First-principles data

formula & symmetry & theory & result \\
\hline
Ba5Rh2Au & I4/mcm & r²SCAN & energy above the convex hull 12 meV/atom; cohesive energy 3.42 eV/atom; electronic DOS g(EF) 0.81 per eV per atom; bare electronic specific heat coefficient γ 15.28 mJ/(mol K²); crystallographic density Dx 6.60 g cm⁻³; DFT+SOC formation energy -0.353 eV/atom \\
Ba4FeTaO8 & Cmmm & r2SCAN+U & constant-volume heat capacity at 50 K 70 J/(mol K); constant-volume heat capacity at 100 K 158 J/(mol K); constant-volume heat capacity at 200 K 255 J/(mol K); constant-volume heat capacity at 298 K 297 J/(mol K); constant-volume heat capacity at 600 K 333 J/(mol K); constant-volume heat capacity at 1000 K 343 J/(mol K) \\